## MgCd4BeS3Te3 in Cm
r2SCAN50 results
onset of strong absorption (10 per μm): 5.256 eV
reflectance at 589 nm: 13.72 %
refractive index at 589 nm: 2.177
extinction coefficient at 589 nm: 0.000
refractive index at 193 nm: 3.221
extinction coefficient at 193 nm: 0.742

## rhombohedral S in R-3, -1.5% biaxial strain in the (11-20) plane
r2SCAN+D3(BJ) results
onset of strong absorption (10 per μm): 3.141 eV
reflectance at 589 nm: 21.93 %
refractive index at 589 nm: 2.762
extinction coefficient at 589 nm: 0.002
refractive index at 193 nm: 1.476
extinction coefficient at 193 nm: 1.333
expt.: unstrained S (α, orthorhombic, Fddd): refractive index 2.0377 (at 589 nm, orthorhombic)